With r2SCAN+U, we obtain for pyrochlore iron trifluoride a highest phonon frequency of 646 cm-1, a highest longitudinal phonon frequency at gamma of 622 cm-1, a mean phonon frequency of 294 cm-1, a Debye temperature of the mean phonon frequency of 565 K, a widest phonon gap of 98 cm-1 and a zero point energy of 54.8 meV/atom.
Calculations on MgZnSeS (Cc, monoclinic) with DFT-r2SCAN yield a static dielectric constant of 7.7.
Calculations on BaCaBiPO6 (R3, rhombohedral) with MACE-MPA-0+D3(BJ) (machine-learned potential) (remark: without LO-TO splitting) yield a highest zone-center phonon frequency of 705 cm-1.
With DFT-r2SCAN, we obtain for Fr3CuAg2Sb2 (C2/m, monoclinic) a formation energy of -0.34 eV/atom.
With DFT-r2SCAN, we obtain for Ca2MgPt4Zn3 (P-4m2, tetragonal) an absorption of a small sphere in water (400 to 700 nm) of 22 μm²/μm³ and an absorption of a small sphere in water (700 to 1350 nm) of 4.5 μm²/μm³.
With SevenNet-0+D3(BJ) (machine-learned potential), we obtain for Ce2HfO6 (P-3m1) (-2% uniaxial strain along [0001]) a volume of 12.4 Å³/atom.
Calculations on Cu2B2Se3S (C2) with DFT-r2SCAN yield a vibrational free energy (50 K) of 51 meV/atom, a vibrational free energy (100 K) of 49 meV/atom, a vibrational free energy (200 K) of 36 meV/atom, a vibrational free energy (298 K) of 13 meV/atom, a vibrational free energy (600 K) of -93 meV/atom and a vibrational free energy (1000 K) of -292 meV/atom.
Calculations on tungsten monocarbide (P4/nmm, tetragonal) with DFT-HSE06 yield a density of states within about 0.2 eV of the Fermi level of 0.378 states/eV per atom and a mean Fermi velocity of 9.055 10⁵ m/s.
Calculations on WSb2O6 (Pc, monoclinic) with DFT-HSE06 yield a formation energy of -1.66 eV/atom.
Calculations on Co2IrP3I5F9 (C2) with DFT-r2SCAN yield a calculated least direct gap of 1.28 eV.
Calculations on a film of Fd-3m YPt2(110) on R-3m RbPrSe2(10-14) with r2SCAN+rVV10 (remark: this method failed a lab check: work of separation) yield a work of separation of 1.24 J/m².
Calculations on SrEuMnO4 (I4mm) with r2SCAN+U yield a reflectance (450 nm) of 12 %, a reflectance (550 nm) of 11 %, a reflectance (633 nm) of 15 % and a reflectance (650 nm) of 16 %.
With DFT-r2SCAN, we obtain for Mg2ZrIn3 (Cmmm, orthorhombic) a bulk modulus of 69 GPa.
With DFT-PBEsol, we obtain for HgCdZn2Se4 (Pmm2, orthorhombic) a volume of 25.3 Å³/atom.
Calculations on Ag4AuZn8 (Pmm2) with DFT-r2SCAN yield a unscreened plasma energy of free electrons of 6.57 eV, a least unscreened plasma energy over polarisations of 5.52 eV, a lowest plasmon of 10.22 eV, a plasmonic quality −ε1/ε2 at 633 nm of 0.70, a sunlight absorbed by an opaque piece of 22 % and a daylight through a 10 nm film of 16 %.
Calculations on monoclinic SrBiO3 with G0W0 from r2SCAN yield a least direct gap by G0W0 from r2SCAN of 2.40 eV and an excess of the least direct gap over the band gap by G0W0 from r2SCAN of 0.87 eV.
Calculations on Li2Co(SO4)2 (P21/c) with r2SCAN+U yield a net magnetic moment of 0.00 μB/atom.
Calculations on Hf2NiSi2 (C2/m, monoclinic) with DFT-r2SCAN yield a lattice constant a of 9.667 Å, a lattice constant b of 3.854 Å, a lattice constant c of 9.384 Å, a density of 10.14 g/cm³, a mean distance to the nearest neighbour of 2.452 Å and a β of the conventional cell of 117.8 °.
With MACE-MPA-0 (machine-learned potential), we obtain for the (001) surface of UPb2TeO8 (P21/c) (7.9 Å film) a surface energy of 0.48 J/m2.
With DFT-r2SCAN, we obtain for HfZn2In (P4/mmm, tetragonal) a colour CIELAB (L*) of 78, a colour CIELAB (a*) of -2, a colour CIELAB (b*) of 2 and a colour CIELAB (C*) of 3.
With r2SCAN+rVV10, we obtain for AuTe2I (Pmma, orthorhombic) an interband ε2 (0.5 eV) of 10, an interband ε2 (0.75 eV) of 13, an interband ε2 (1 eV) of 17, an interband ε2 (1.25 eV) of 30, an interband ε2 (1.5 eV) of 31 and an interband ε2 (2 eV) of 17.
Calculations on Fe5Si (C2/m, monoclinic) with N12 yield a volume of 10.8 Å³/atom.
With vdW-DF2, we obtain for hafnium at the titanium position (next to 12 Co, 2 Ta and 2 Ti) in Ti2TaMoCo8 (Pmm2, orthorhombic) (1 out of 4) a density of states within about 0.4 eV of the Fermi level of 1.603 states/eV per atom, a spin polarisation near the Fermi level of -7.50 %, a net spin moment of the cell of 4.093 μB and a largest spin moment on one atom of 0.312 μB.
With PBEsol on HSE06 bands + SOC, we obtain for electrons in FeSi-type RuSi (P213) a density of states mass of all valleys at 300 K of 15 m_e, an effective density of states at 300 K of 150 ×10¹⁹ per cm³, a modelled Seebeck coefficient at 1e18 per cm3 at 300 K of -760 μV/K, a modelled highest power factor at 300 K of 36 μW/(cm K²), an electronic permittivity of 30.1 and a static permittivity of 45.9.